At the DFT (r2SCAN) level, orthorhombic CoPtW2 (Pmm2) shows a unit-cell volume (Z = 1) of 56.85 Å³ and a volume per atom of 14.21 Å³.

According to DFT (r2SCAN), rhombohedral Sc2TaC2H2 (R-3m) has a cell volume V (hexagonal axes, Z = 3) of 220.3 Å³.